1. monoclinic PtSnS4 in P2/m: r2SCAN+SOC (remark: The undoped crystal's own electrons and holes change the coefficient by 10 μV/K or more up to 10¹⁸ per cm³ at 900 K, and the second set's often at heavier doping and lower temperature too. Those values hang on the gap, and on giving electrons and holes the same relaxation time. r2SCAN usually makes a gap too narrow. HSE06 gives these bands a gap of 1.82 eV) undoped Seebeck coefficient at 600 K -228 μV K⁻¹, undoped Seebeck coefficient at 900 K -160 μV K⁻¹